Fe3OF5 [C2/m], at 300 K
functional: r2SCAN+U
intragrain lattice thermal conductivity along a for a grain size of 100 nm: 5.4 W/mK
grain-interior phonon thermal conductivity parallel to b at 100 nm grain size: 4.5 W/mK
c-axis lattice thermal conductivity of a single 100 nm grain: 5.1 W/mK

Ag3GeP7 [P21/m], at 300 K
functional: r2SCAN meta-GGA
intragrain lattice thermal conductivity along a for a grain size of 100 nm: 1.5 W/mK
grain-interior phonon thermal conductivity parallel to b at 100 nm grain size: 1.5 W/mK
c-axis lattice thermal conductivity of a single 100 nm grain: 1.2 W/mK

MnZrSnO6 [P42nm], at 300 K
functional: r2SCAN+U
intragrain lattice thermal conductivity along a for a grain size of 100 nm: 9.6 W/mK
grain-interior phonon thermal conductivity parallel to b at 100 nm grain size: 9.6 W/mK
c-axis lattice thermal conductivity of a single 100 nm grain: 8.2 W/mK

Sr3Y2UP6 [C2/m], at 600 K
functional: r2SCAN+rVV10
intragrain lattice thermal conductivity along a for a grain size of 100 nm: 3.0 W/mK
grain-interior phonon thermal conductivity parallel to b at 100 nm grain size: 2.8 W/mK
c-axis lattice thermal conductivity of a single 100 nm grain: 2.7 W/mK

KLaSiS4 [P21], at 300 K
functional: r2SCAN+rVV10
intragrain lattice thermal conductivity along a for a grain size of 100 nm: 0.64 W/mK
grain-interior phonon thermal conductivity parallel to b at 100 nm grain size: 0.90 W/mK
c-axis lattice thermal conductivity of a single 100 nm grain: 0.47 W/mK

SrBOF3 [P21/c], at 300 K
functional: r2SCAN meta-GGA
intragrain lattice thermal conductivity along a for a grain size of 100 nm: 1.5 W/mK
grain-interior phonon thermal conductivity parallel to b at 100 nm grain size: 1.1 W/mK
c-axis lattice thermal conductivity of a single 100 nm grain: 3.3 W/mK

Ba2Ta2TeO10 [Pbca], at 600 K
functional: r2SCAN meta-GGA
intragrain lattice thermal conductivity along a for a grain size of 100 nm: 1.6 W/mK
grain-interior phonon thermal conductivity parallel to b at 100 nm grain size: 0.87 W/mK
c-axis lattice thermal conductivity of a single 100 nm grain: 1.3 W/mK

Rb2Ti6O13 [C2/m], at 600 K
functional: r2SCAN meta-GGA
intragrain lattice thermal conductivity along a for a grain size of 100 nm: 1.6 W/mK
grain-interior phonon thermal conductivity parallel to b at 100 nm grain size: 3.0 W/mK
c-axis lattice thermal conductivity of a single 100 nm grain: 2.2 W/mK

CsTmZnSe3 [Cmcm], at 300 K
functional: r2SCAN+rVV10
intragrain lattice thermal conductivity along a for a grain size of 100 nm: 2.1 W/mK
grain-interior phonon thermal conductivity parallel to b at 100 nm grain size: 0.52 W/mK
c-axis lattice thermal conductivity of a single 100 nm grain: 1.2 W/mK

MgCdS2 [R3m], at 300 K
functional: r2SCAN meta-GGA
intragrain lattice thermal conductivity along a for a grain size of 100 nm: 8.9 W/mK
grain-interior phonon thermal conductivity parallel to b at 100 nm grain size: 8.9 W/mK
c-axis lattice thermal conductivity of a single 100 nm grain: 3.7 W/mK

CuScSnS4 [Imma], at 600 K
functional: r2SCAN meta-GGA
intragrain lattice thermal conductivity along a for a grain size of 100 nm: 1.6 W/mK
grain-interior phonon thermal conductivity parallel to b at 100 nm grain size: 1.6 W/mK
c-axis lattice thermal conductivity of a single 100 nm grain: 1.4 W/mK

MgB4O7 [Cmcm], at 600 K
functional: r2SCAN meta-GGA
intragrain lattice thermal conductivity along a for a grain size of 100 nm: 9.5 W/mK
grain-interior phonon thermal conductivity parallel to b at 100 nm grain size: 9.1 W/mK
c-axis lattice thermal conductivity of a single 100 nm grain: 13 W/mK

Ba2FeScO5 [P21/m], at 600 K
functional: r2SCAN+U
intragrain lattice thermal conductivity along a for a grain size of 100 nm: 1.4 W/mK
grain-interior phonon thermal conductivity parallel to b at 100 nm grain size: 1.8 W/mK
c-axis lattice thermal conductivity of a single 100 nm grain: 1.4 W/mK

CN [Pnnm], at 300 K
functional: r2SCAN meta-GGA
intragrain lattice thermal conductivity along a for a grain size of 100 nm: 98 W/mK
grain-interior phonon thermal conductivity parallel to b at 100 nm grain size: 80 W/mK
c-axis lattice thermal conductivity of a single 100 nm grain: 210 W/mK

orthorhombic SiAs2 [Pbam], at 300 K
functional: r2SCAN+rVV10
intragrain lattice thermal conductivity along a for a grain size of 100 nm: 2.8 W/mK
grain-interior phonon thermal conductivity parallel to b at 100 nm grain size: 0.88 W/mK
c-axis lattice thermal conductivity of a single 100 nm grain: 21 W/mK

Sr6YFe(BO3)6 [R-3], at 300 K
functional: r2SCAN+U
intragrain lattice thermal conductivity along a for a grain size of 100 nm: 1.6 W/mK
grain-interior phonon thermal conductivity parallel to b at 100 nm grain size: 1.6 W/mK
c-axis lattice thermal conductivity of a single 100 nm grain: 1.8 W/mK

Pb3P4O13 [P-1], at 300 K
functional: r2SCAN meta-GGA
intragrain lattice thermal conductivity along a for a grain size of 100 nm: 0.70 W/mK
grain-interior phonon thermal conductivity parallel to b at 100 nm grain size: 0.77 W/mK
c-axis lattice thermal conductivity of a single 100 nm grain: 0.80 W/mK

YAlSe3 [Cmc21], at 600 K
functional: r2SCAN+rVV10
intragrain lattice thermal conductivity along a for a grain size of 100 nm: 2.5 W/mK
grain-interior phonon thermal conductivity parallel to b at 100 nm grain size: 0.28 W/mK
c-axis lattice thermal conductivity of a single 100 nm grain: 1.4 W/mK

YRhTeO6 [P-31c], at 300 K
functional: r2SCAN meta-GGA
intragrain lattice thermal conductivity along a for a grain size of 100 nm: 9.1 W/mK
grain-interior phonon thermal conductivity parallel to b at 100 nm grain size: 9.1 W/mK
c-axis lattice thermal conductivity of a single 100 nm grain: 5.8 W/mK

Ba3Fe2O6 [I4/mmm], at 300 K
functional: r2SCAN+U
intragrain lattice thermal conductivity along a for a grain size of 100 nm: 4.2 W/mK
grain-interior phonon thermal conductivity parallel to b at 100 nm grain size: 4.2 W/mK
c-axis lattice thermal conductivity of a single 100 nm grain: 2.1 W/mK

Mg4ZnO5 [C2/m], at 300 K
functional: r2SCAN meta-GGA
intragrain lattice thermal conductivity along a for a grain size of 100 nm: 8.7 W/mK
grain-interior phonon thermal conductivity parallel to b at 100 nm grain size: 12 W/mK
c-axis lattice thermal conductivity of a single 100 nm grain: 7.6 W/mK

Ba2Pd(PO4)2 [C2/m], at 300 K
functional: r2SCAN meta-GGA
intragrain lattice thermal conductivity along a for a grain size of 100 nm: 2.1 W/mK
grain-interior phonon thermal conductivity parallel to b at 100 nm grain size: 3.4 W/mK
c-axis lattice thermal conductivity of a single 100 nm grain: 2.1 W/mK

Na3Sr3GaP4 [P63mc], at 300 K
functional: r2SCAN+rVV10
intragrain lattice thermal conductivity along a for a grain size of 100 nm: 1.1 W/mK
grain-interior phonon thermal conductivity parallel to b at 100 nm grain size: 1.1 W/mK
c-axis lattice thermal conductivity of a single 100 nm grain: 1.2 W/mK

CoIn2SnO6 [R3], at 600 K
functional: r2SCAN+U
intragrain lattice thermal conductivity along a for a grain size of 100 nm: 3.3 W/mK
grain-interior phonon thermal conductivity parallel to b at 100 nm grain size: 3.3 W/mK
c-axis lattice thermal conductivity of a single 100 nm grain: 3.1 W/mK

TlPt2Se3 [P-3m1], at 300 K
functional: r2SCAN meta-GGA
intragrain lattice thermal conductivity along a for a grain size of 100 nm: 2.5 W/mK
grain-interior phonon thermal conductivity parallel to b at 100 nm grain size: 2.5 W/mK
c-axis lattice thermal conductivity of a single 100 nm grain: 0.25 W/mK

Mg3Al2N4 [C2/c], at 300 K
functional: r2SCAN meta-GGA
intragrain lattice thermal conductivity along a for a grain size of 100 nm: 5.9 W/mK
grain-interior phonon thermal conductivity parallel to b at 100 nm grain size: 6.2 W/mK
c-axis lattice thermal conductivity of a single 100 nm grain: 6.7 W/mK

CoCr(BO3)2 [R-3], at 300 K
functional: r2SCAN+U
intragrain lattice thermal conductivity along a for a grain size of 100 nm: 26 W/mK
grain-interior phonon thermal conductivity parallel to b at 100 nm grain size: 26 W/mK
c-axis lattice thermal conductivity of a single 100 nm grain: 24 W/mK

BaVN2 [Cmce], at 600 K
functional: r2SCAN meta-GGA
intragrain lattice thermal conductivity along a for a grain size of 100 nm: 2.1 W/mK
grain-interior phonon thermal conductivity parallel to b at 100 nm grain size: 0.83 W/mK
c-axis lattice thermal conductivity of a single 100 nm grain: 2.2 W/mK

Mg2GeS4 [Pnma], at 600 K
functional: r2SCAN meta-GGA
intragrain lattice thermal conductivity along a for a grain size of 100 nm: 1.3 W/mK
grain-interior phonon thermal conductivity parallel to b at 100 nm grain size: 1.8 W/mK
c-axis lattice thermal conductivity of a single 100 nm grain: 2.2 W/mK

Ba2PbO3 [P-1], at 300 K
functional: r2SCAN meta-GGA
intragrain lattice thermal conductivity along a for a grain size of 100 nm: 1.4 W/mK
grain-interior phonon thermal conductivity parallel to b at 100 nm grain size: 1.6 W/mK
c-axis lattice thermal conductivity of a single 100 nm grain: 1.4 W/mK

Cs2PdCl4 [P4/mmm], at 300 K
functional: r2SCAN+rVV10
intragrain lattice thermal conductivity along a for a grain size of 100 nm: 0.55 W/mK
grain-interior phonon thermal conductivity parallel to b at 100 nm grain size: 0.55 W/mK
c-axis lattice thermal conductivity of a single 100 nm grain: 0.74 W/mK

GeSi2Se6 [C2/c], at 300 K
functional: r2SCAN+rVV10
intragrain lattice thermal conductivity along a for a grain size of 100 nm: 1.5 W/mK
grain-interior phonon thermal conductivity parallel to b at 100 nm grain size: 1.2 W/mK
c-axis lattice thermal conductivity of a single 100 nm grain: 1.2 W/mK